* Sn3GeO8 (space group #12): rigid-ion Morse (force field) cell volume 270.7 Å³, number of formula units Z 2